DFT results

When HfTe (P-6m2, no. 187) is calculated with PBEsol, the total magnetic moment per atom is 0.0 μ_B/atom.
When Ir3Al3Ge4 (Im-3m) is calculated with PBE, the total magnetic moment per atom is 0.0 μ_B/atom.
We ran r2SCAN+U on KNiBO3 (P2_13, no. 198) and found that its total magnetic moment per atom is 0.0 μ_B/atom.
When Lu3O4Br (Cmcm) is calculated with PBE, the total magnetic moment per atom is 0.0 μ_B/atom.